Simulation summary

NiF3 (R-3, No. 148) (T/K = 600) was studied in r2SCAN+U, where its lattice thermal conductivity κ_L equals 5.5 W/m·K, its lattice thermal conductivity κ_l in the absence of isotopic disorder equals 5.5 W/m·K, its lattice thermal conductivity of a polycrystal with 100 nm grains equals 4.5 W/m·K, its lattice thermal diffusivity (D_lat) equals 1.5 mm²/s, its volumetric heat capacity at constant volume equals 3.62 MJ/(m³ K) and its specific-heat-weighted anharmonic phonon linewidth in percent of frequency equals 4.5.
Cs2P2S6 (Immm, No. 71) (T/K = 300) was studied in r2SCAN+rVV10, where its a-axis lattice thermal conductivity equals 1.1 W/m·K, its lattice thermal conductivity along [010] equals 0.52 W/m·K and its κ_lat (c axis) equals 0.75 W/m·K.
LaInPO (R-3m) (at 300 K) was studied in r2SCAN, where its lattice thermal conductivity κ_L equals 8.9 W/m·K, its lattice thermal conductivity κ_l in the absence of isotopic disorder equals 8.9 W/m·K, its lattice thermal conductivity of a polycrystal with 100 nm grains equals 4.5 W/m·K, its lattice thermal diffusivity (D_lat) equals 5.3 mm²/s, its volumetric heat capacity at constant volume equals 1.70 MJ/(m³ K) and its specific-heat-weighted anharmonic phonon linewidth in percent of frequency equals 1.6.
GaNiDy3Se7 (P63, No. 173) (T/K = 600) was studied in r2SCAN, where its a-axis lattice thermal conductivity equals 0.52 W/m·K, its lattice thermal conductivity along [010] equals 0.52 W/m·K and its κ_lat (c axis) equals 0.75 W/m·K.
GaCa2GeN (P21/m, No. 11) (T/K = 600) was studied in r2SCAN, where its a-axis lattice thermal conductivity equals 2.0 W/m·K, its lattice thermal conductivity along [010] equals 2.3 W/m·K and its κ_lat (c axis) equals 1.1 W/m·K.
UNa4O5 (I4/m, No. 87) (T/K = 600) was studied in r2SCAN, where its lattice thermal conductivity κ_L equals 2.4 W/m·K, its lattice thermal conductivity κ_l in the absence of isotopic disorder equals 2.4 W/m·K, its lattice thermal conductivity of a polycrystal with 100 nm grains equals 2.0 W/m·K, its lattice thermal diffusivity (D_lat) equals 0.80 mm²/s, its volumetric heat capacity at constant volume equals 3.04 MJ/(m³ K) and its specific-heat-weighted anharmonic phonon linewidth in percent of frequency equals 7.9.
Within r2SCAN+rVV10, K2SiP2 (Ibam, No. 72) (T/K = 600) is found to have an a-axis lattice thermal conductivity of 0.89 W/m·K, a lattice thermal conductivity along [010] of 0.80 W/m·K and a κ_lat (c axis) of 2.4 W/m·K.
BiAlCo2Nb2 (I-42d, No. 122) (T/K = 600) was studied in r2SCAN, where its lattice thermal conductivity κ_L equals 5.7 W/m·K, its lattice thermal conductivity κ_l in the absence of isotopic disorder equals 5.7 W/m·K, its lattice thermal conductivity of a polycrystal with 100 nm grains equals 3.9 W/m·K, its lattice thermal diffusivity (D_lat) equals 2.4 mm²/s, its volumetric heat capacity at constant volume equals 2.37 MJ/(m³ K) and its specific-heat-weighted anharmonic phonon linewidth in percent of frequency equals 1.3.
TiGeMoO6 (P-31c, No. 163) (T/K = 300) was studied in r2SCAN+U, where its lattice thermal conductivity κ_L equals 9.1 W/m·K, its lattice thermal conductivity κ_l in the absence of isotopic disorder equals 9.2 W/m·K, its lattice thermal conductivity of a polycrystal with 100 nm grains equals 6.4 W/m·K, its lattice thermal diffusivity (D_lat) equals 3.1 mm²/s, its volumetric heat capacity at constant volume equals 2.94 MJ/(m³ K) and its specific-heat-weighted anharmonic phonon linewidth in percent of frequency equals 2.1.
Within r2SCAN+rVV10, SrCa8As6 (R-3) (at 300 K) is found to have an a-axis lattice thermal conductivity of 2.0 W/m·K, a lattice thermal conductivity along [010] of 2.0 W/m·K and a κ_lat (c axis) of 2.2 W/m·K.
Within r2SCAN+rVV10, Mn3Cs2S4 (Ibam, No. 72) (T/K = 300) is found to have a lattice thermal conductivity κ_L of 1.9 W/m·K, a lattice thermal conductivity κ_l in the absence of isotopic disorder of 1.9 W/m·K, a lattice thermal conductivity of a polycrystal with 100 nm grains of 1.4 W/m·K, a lattice thermal diffusivity (D_lat) of 1.3 mm²/s, a volumetric heat capacity at constant volume of 1.50 MJ/(m³ K) and a specific-heat-weighted anharmonic phonon linewidth in percent of frequency of 1.6.
MoLaN3 (R3c, No. 161) (T/K = 600) was studied in r2SCAN, where its a-axis lattice thermal conductivity equals 3.1 W/m·K, its lattice thermal conductivity along [010] equals 3.1 W/m·K and its κ_lat (c axis) equals 2.7 W/m·K.
La2FeCrO6 (P21/c) (at 300 K) was studied in r2SCAN+U, where its a-axis lattice thermal conductivity equals 5.2 W/m·K, its lattice thermal conductivity along [010] equals 4.4 W/m·K and its κ_lat (c axis) equals 4.7 W/m·K.
Within r2SCAN, VCu3Te2S2 (Cmm2, No. 35) (T/K = 600) is found to have a lattice thermal conductivity κ_L of 3.5 W/m·K, a lattice thermal conductivity κ_l in the absence of isotopic disorder of 3.5 W/m·K, a lattice thermal conductivity of a polycrystal with 100 nm grains of 2.1 W/m·K, a lattice thermal diffusivity (D_lat) of 2.0 mm²/s, a volumetric heat capacity at constant volume of 1.80 MJ/(m³ K) and a specific-heat-weighted anharmonic phonon linewidth in percent of frequency of 5.0.
huntite-type NdAl3B4O12 (T/K = 600) was studied in r2SCAN, where its lattice thermal conductivity κ_L equals 5.1 W/m·K, its lattice thermal conductivity κ_l in the absence of isotopic disorder equals 5.1 W/m·K, its lattice thermal conductivity of a polycrystal with 100 nm grains equals 4.5 W/m·K, its lattice thermal diffusivity (D_lat) equals 1.4 mm²/s, its volumetric heat capacity at constant volume equals 3.73 MJ/(m³ K) and its specific-heat-weighted anharmonic phonon linewidth in percent of frequency equals 2.4.
Ru2CaO6 (Pnma, No. 62) (T/K = 600) was studied in r2SCAN, where its lattice thermal conductivity κ_L equals 3.8 W/m·K, its lattice thermal conductivity κ_l in the absence of isotopic disorder equals 3.8 W/m·K, its lattice thermal conductivity of a polycrystal with 100 nm grains equals 3.2 W/m·K, its lattice thermal diffusivity (D_lat) equals 1.1 mm²/s, its volumetric heat capacity at constant volume equals 3.31 MJ/(m³ K) and its specific-heat-weighted anharmonic phonon linewidth in percent of frequency equals 3.3.
Within r2SCAN, HfTiO4 (P1) (at 600 K) is found to have an a-axis lattice thermal conductivity of 2.6 W/m·K, a lattice thermal conductivity along [010] of 1.8 W/m·K and a κ_lat (c axis) of 2.6 W/m·K.
Y2BaS4 (Pnma, No. 62) (T/K = 600) was studied in r2SCAN+rVV10, where its a-axis lattice thermal conductivity equals 1.4 W/m·K, its lattice thermal conductivity along [010] equals 2.6 W/m·K and its κ_lat (c axis) equals 1.4 W/m·K.
Within r2SCAN, alpha-HoSF (T/K = 300) is found to have a lattice thermal conductivity κ_L of 5.1 W/m·K, a lattice thermal conductivity κ_l in the absence of isotopic disorder of 5.1 W/m·K, a lattice thermal conductivity of a polycrystal with 100 nm grains of 3.6 W/m·K, a lattice thermal diffusivity (D_lat) of 2.2 mm²/s, a volumetric heat capacity at constant volume of 2.35 MJ/(m³ K) and a specific-heat-weighted anharmonic phonon linewidth in percent of frequency of 2.5.
SnNiZnO4 (Imma, No. 74) (T/K = 300) was studied in r2SCAN+U, where its a-axis lattice thermal conductivity equals 22 W/m·K, its lattice thermal conductivity along [010] equals 28 W/m·K and its κ_lat (c axis) equals 23 W/m·K.
Within r2SCAN+U+rVV10, NiBr2 (R-3m, No. 166) (T/K = 300) is found to have an a-axis lattice thermal conductivity of 10 W/m·K, a lattice thermal conductivity along [010] of 10 W/m·K and a κ_lat (c axis) of 1.1 W/m·K.
Within r2SCAN+U, SnZrCrO6 (P42nm, No. 102) (T/K = 300) is found to have a lattice thermal conductivity κ_L of 8.7 W/m·K, a lattice thermal conductivity κ_l in the absence of isotopic disorder of 8.9 W/m·K, a lattice thermal conductivity of a polycrystal with 100 nm grains of 6.1 W/m·K, a lattice thermal diffusivity (D_lat) of 3.2 mm²/s, a volumetric heat capacity at constant volume of 2.73 MJ/(m³ K) and a specific-heat-weighted anharmonic phonon linewidth in percent of frequency of 2.1.
Within r2SCAN+rVV10, α-V2O5 (Pmmn, No. 59) (T/K = 600) is found to have an a-axis lattice thermal conductivity of 5.5 W/m·K, a lattice thermal conductivity along [010] of 3.4 W/m·K and a κ_lat (c axis) of 2.0 W/m·K.
ZrSe2 (R-3m, No. 166) (T/K = 300) was studied in r2SCAN+rVV10, where its lattice thermal conductivity κ_L equals 8.1 W/m·K, its lattice thermal conductivity κ_l in the absence of isotopic disorder equals 8.2 W/m·K, its lattice thermal conductivity of a polycrystal with 100 nm grains equals 4.5 W/m·K, its lattice thermal diffusivity (D_lat) equals 5.4 mm²/s, its volumetric heat capacity at constant volume equals 1.50 MJ/(m³ K) and its specific-heat-weighted anharmonic phonon linewidth in percent of frequency equals 2.3.
Ba3Ge6O9N4 (P3) (at 300 K) was studied in r2SCAN, where its lattice thermal conductivity κ_L equals 1.6 W/m·K, its lattice thermal conductivity κ_l in the absence of isotopic disorder equals 1.6 W/m·K, its lattice thermal conductivity of a polycrystal with 100 nm grains equals 1.3 W/m·K, its lattice thermal diffusivity (D_lat) equals 0.83 mm²/s, its volumetric heat capacity at constant volume equals 1.97 MJ/(m³ K) and its specific-heat-weighted anharmonic phonon linewidth in percent of frequency equals 2.9.
tetragonal LaOF (P4/nmm, No. 129) (T/K = 600) was studied in r2SCAN, where its lattice thermal conductivity κ_L equals 3.6 W/m·K, its lattice thermal conductivity κ_l in the absence of isotopic disorder equals 3.6 W/m·K, its lattice thermal conductivity of a polycrystal with 100 nm grains equals 2.9 W/m·K, its lattice thermal diffusivity (D_lat) equals 1.4 mm²/s, its volumetric heat capacity at constant volume equals 2.47 MJ/(m³ K) and its specific-heat-weighted anharmonic phonon linewidth in percent of frequency equals 5.5.
ordered BeTe0.75Se0.25 (P-4m2, No. 115) (T/K = 600) was studied in r2SCAN, where its a-axis lattice thermal conductivity equals 20 W/m·K, its lattice thermal conductivity along [010] equals 20 W/m·K and its κ_lat (c axis) equals 14 W/m·K.
Within r2SCAN, VCsN2 (Fd-3m, No. 227) (T/K = 600) is found to have a lattice thermal conductivity κ_L of 4.3 W/m·K, a lattice thermal conductivity κ_l in the absence of isotopic disorder of 4.3 W/m·K, a lattice thermal conductivity of a polycrystal with 100 nm grains of 4.1 W/m·K, a lattice thermal diffusivity (D_lat) of 2.0 mm²/s, a volumetric heat capacity at constant volume of 2.14 MJ/(m³ K) and a specific-heat-weighted anharmonic phonon linewidth in percent of frequency of 5.8.
Mo3WSe2S6 (P-6m2, No. 187) (T/K = 600) was studied in r2SCAN+rVV10, where its lattice thermal conductivity κ_L equals 33 W/m·K, its lattice thermal conductivity κ_l in the absence of isotopic disorder equals 37 W/m·K, its lattice thermal conductivity of a polycrystal with 100 nm grains equals 17 W/m·K, its lattice thermal diffusivity (D_lat) equals 16 mm²/s, its volumetric heat capacity at constant volume equals 2.13 MJ/(m³ K) and its specific-heat-weighted anharmonic phonon linewidth in percent of frequency equals 0.48.
Within r2SCAN+U, NiAg2F4 (Pbam, No. 55) (T/K = 300) is found to have a lattice thermal conductivity κ_L of 1.4 W/m·K, a lattice thermal conductivity κ_l in the absence of isotopic disorder of 1.4 W/m·K, a lattice thermal conductivity of a polycrystal with 100 nm grains of 1.3 W/m·K, a lattice thermal diffusivity (D_lat) of 0.48 mm²/s, a volumetric heat capacity at constant volume of 2.89 MJ/(m³ K) and a specific-heat-weighted anharmonic phonon linewidth in percent of frequency of 7.8.
Within r2SCAN, GeIrS (P21/c, No. 14) (T/K = 600) is found to have a lattice thermal conductivity κ_L of 10 W/m·K, a lattice thermal conductivity κ_l in the absence of isotopic disorder of 10 W/m·K, a lattice thermal conductivity of a polycrystal with 100 nm grains of 6.1 W/m·K, a lattice thermal diffusivity (D_lat) of 4.2 mm²/s, a volumetric heat capacity at constant volume of 2.41 MJ/(m³ K) and a specific-heat-weighted anharmonic phonon linewidth in percent of frequency of 0.78.
Within r2SCAN, C49 ZrSi2 (T/K = 600) (remark: metallic, and in good metals electrons carry most of the heat; by r2SCAN, their part is 43 W/(m K) at 300 K; the lattice part leaves out scattering by electrons, so may be too high) is found to have an a-axis lattice thermal conductivity of 12 W/m·K, a lattice thermal conductivity along [010] of 6.4 W/m·K and a κ_lat (c axis) of 14 W/m·K.